DFT (r2SCAN) run on D019 Fe3Ge in P6_3/mmc, no. 194 finished: interband part of Im ε(ω) at a photon energy of 3 eV = 14, interband part of Im ε(ω) at a photon energy of 5 eV = 8.4
DFT (r2SCAN) run on Y-Mg-Pt-Cu compound Y3Mg3Pt2Cu in P-62m, no. 189 finished: interband part of Im ε(ω) at a photon energy of 0.5 eV = 78, interband part of Im ε(ω) at a photon energy of 0.75 eV = 63, interband part of Im ε(ω) at a photon energy of 1 eV = 37, interband part of Im ε(ω) at a photon energy of 1.25 eV = 27, interband part of Im ε(ω) at a photon energy of 1.5 eV = 14, interband part of Im ε(ω) at a photon energy of 2 eV = 19